Computed values

| Formula | Space group | Theory | Shortest interatomic contact [angstrom] |
|---|---|---|---|
| Ca2HfPbO6 | No. 14 | HSE06 | 2.074 |